Im-3m Li(100) on Cmcm Pd3S(111), fit 4 / r2SCAN+rVV10 / work of separation 2.70 J/m² / shortest distance across 2.25 Å / contact potential -1.58 eV
WN(10-10) deposited on rhombohedral CuAlO2(01-12) / r2SCAN+rVV10 (remark: this method failed a lab check: work of separation) / work of separation 2.01 J/m²
HfMo2(110) deposited on CuInS2(110) / r2SCAN+rVV10 (remark: this method failed a lab check: work of separation) / work of separation 3.11 J/m²
Tc(10-11) deposited on cubic LaAlO3(110) / r2SCAN+rVV10 (remark: this method failed a lab check: work of separation) / work of separation 1.89 J/m²
BeTe(111)A deposited on BaO2H2(001), coincidence cell 2 / r2SCAN+rVV10 / work of separation 1.24 J/m² / shortest distance across 1.58 Å / interface dipole 2.53 eV
ThP(100) deposited on ZnSnP2(100) / r2SCAN+rVV10 (remark: this method failed a lab check: work of separation) / work of separation 1.10 J/m²
AlF3(0001) deposited on GaF3(0001), coincidence cell 3 / r2SCAN+rVV10 / work of separation 2.88 J/m² / shortest distance across 1.81 Å / interface dipole 1.22 eV
NaCl(100) deposited on ZnPdF6(11-20) / r2SCAN+rVV10 / work of separation 0.439 J/m² / shortest distance across 2.22 Å / interface dipole -1.27 eV
Al4C3(0001) deposited on NaBiO3(0001) / r2SCAN+rVV10 / work of separation 2.85 J/m² / shortest distance across 1.79 Å / interface dipole -0.24 eV
SrSn(010) deposited on TiH2(112) / r2SCAN+rVV10 / work of separation 1.51 J/m² / shortest distance across 2.41 Å / contact potential -1.21 eV
LaCuOS(102) deposited on AgLaOS(102) / r2SCAN+rVV10 / work of separation 1.73 J/m² / shortest distance across 2.36 Å / interface dipole -0.0491 eV
Cr2AlC(10-10) deposited on AlAs(110) / r2SCAN+rVV10 (remark: this method failed a lab check: work of separation) / work of separation 1.01 J/m²